Simulation summary

Calculations on monoclinic LaNi₂In₂ (C2/m, no. 12) with PBEsol yield a unit cell volume (10 atoms) of 199.4 Å³.
With r2SCAN+rVV10, we obtain for KCu2Sb4 (Fddd) a conventional cell volume of 1600 Å³ and a number of formula units Z of 8.
Calculations on tetragonal LaTaNbIr₂ (I4̄m2, no. 119) with HSE06 yield a unit-cell volume of 210.7 Å³ and a number of formula units Z of 2.
With r2SCAN+U, we obtain for monoclinic KCuCoF₇ (Pc, no. 7) a conventional cell volume of 259.2 Å³ and a number of atoms in the cell of 20.
With r2SCAN+rVV10, we obtain for cubic Cs₂ReCl₆ (Fm3̄m, no. 225) a unit-cell volume of 1051 Å³, a number of atoms in the cell of 36 and a volume per atom of 29.20 Å³.
With r²SCAN, we obtain for GdBiFe2O6 (Pmn21) a unit cell volume (Z = 2) of 234.4 Å³.
Calculations on rhombohedral ScIn(BO₃)₂ (R3̄, no. 148) with r²SCAN yield a unit cell volume (hexagonal axes) of 307.5 Å³ and a number of formula units Z of 3.
Calculations on triclinic Na₂CuHgCl₆ (P1, no. 1) with r2SCAN+rVV10 yield a cell volume V (10 atoms) of 237.0 Å³ and a volume per atom of 23.70 Å³.
With LDA, we obtain for orthorhombic PbGa₂Te₄ (Cccm, no. 66) a volume of the conventional unit cell (28 atoms) of 840.9 Å³.
With r²SCAN, we obtain for cubic NaHfRuH₆ (F4̄3m, no. 216) a volume of the conventional unit cell of 298.8 Å³, a number of atoms in the cell of 36 and a volume per atom of 8.300 Å³.
Calculations on cubic VTeI (F4̄3m, no. 216) with r²SCAN yield a cell volume (48 atoms) of 1425 Å³.
With r²SCAN, we obtain for orthorhombic La₃RuPb (Pnma, no. 62) a cell volume V of 618.4 Å³ and a number of formula units Z of 4.